Simulation summary

Compound; Symmetry; Theory; Electron mass parallel to the b-axis [m₀]; Electron effective mass me* along the c direction [m₀]
MnP4O12; P21/c, monoclinic; r2SCAN+U; 1.3; 1.4